r2SCAN meta-GGA predicts that LiGeSe2 (space group P-1) has a work of adhesion at the interface with Ag(111) calculated with the r2SCAN functional of 0.35 J/m², a γ_int with Ag(111) (r2SCAN) of 0.72 J/m² and a wetting ratio Wad/2γ with Ag(111) (r²SCAN) of 0.19.